{"formula": "Mg substituting for Ge or Si at the Si₀.₅Ge₀.₅/Si(001) heterointerface", "case": "at a coverage of 1.69 × 10¹⁴ atoms cm⁻²", "xc": "HSE06", "remark": "the alloy is an ordered stand-in", "E(Si site, interior of Si) − E(main interface site) [eV]": 0.53, "energy at the Ge site in the second atomic layer of Si₀.₅Ge₀.₅ relative to the main interface site [eV]": 0.13, "energy at the Si site in the second atomic layer of Si₀.₅Ge₀.₅ relative to the main interface site [eV]": 0.00, "energy at the Si site in bulk Si₀.₅Ge₀.₅ relative to the main interface site [eV]": -0.06}